When monoclinic C16H16S2 (No. 14) is calculated with r2SCAN+rVV10, the electron effective mass along b is 1.5 m0, the electron mass 19° off the c-axis is 2.4 m0 and the electron effective mass at 19° from the normal to the bc plane is 5.5 m0.
When tetragonal Ba2ThS6 (No. 137) is calculated with r2SCAN+rVV10, the m_e* in the ab plane is 0.34 m0.